Calculated properties

ErPO4 (I41/amd), O vacancy by r2SCAN with HSE06 band edges (remark: further charges may be stable) -> 300 K emission peak width (FWHM) for capture of a CBM electron by the +2 charge state 1.00 eV
β-MgMoO$_{4}$, $\mathrm{Tb_{Mg}}$, 4i position, fractional coordinates 0.2, 0, 0.36 by r2SCAN with HSE06 band edges (remark: further charges may be stable) -> emission FWHM at 300 K for hole capture in charge state 0 0.75 eV